Calculated properties

## FrI2K2ORb in #107
PET-MAD-S 1.6 (machine-learned potential) results
lowest optical phonon at the zone centre (negative if imaginary): 32.74 cm⁻¹

## S2Se4SnTi2 in #156
r²SCAN+D3(BJ) results
lowest optical phonon at the zone centre (negative if imaginary): 21.13 cm⁻¹

## Mg4O5Ta in #87
PET-OMat-S (machine-learned potential) results
lowest optical phonon at the zone centre (negative if imaginary): 117.7 cm⁻¹

## Se2SnSr in #166
DFT-LDA results
lowest optical phonon at the zone centre (negative if imaginary): 69.82 cm⁻¹

## Tl3TaTe4 in I-43m
PET-OMat-S (machine-learned potential) results
lowest optical phonon at the zone centre (negative if imaginary): 23.61 cm⁻¹

## Ca2FeHfO6 in #225
CHGNet 0.3.0 (machine-learned potential) results
lowest optical phonon at the zone centre (negative if imaginary): -230.6 cm⁻¹

## LaAuAs in P63/mmc, on the lattice of LaPdAs
r²SCAN results
remark: doubtful
lowest optical phonon at the zone centre (negative if imaginary): 28.80 cm⁻¹

## ordered HgSe0.4Te0.6 in #160, uniaxial strain ∥ [1-100]: +0.75%
GGA-PBEsol results
lowest optical phonon at the zone centre (negative if imaginary): 15.97 cm⁻¹